Compound; Symmetry; Method; Result
ordered Hf3In0.25Al0.75; P4/mmm; r2SCAN meta-GGA; resistivity times mean free path along worst axis 18.0 ×10⁻¹⁶ Ω m²
LaPrLi2In10; I4/mmm; optPBE-vdW; "density of states within about 0.4 eV of the Fermi level 0.679 states/eV per atom; spin polarisation near the Fermi level 35.29 %; largest spin moment on one atom 2.089 μB"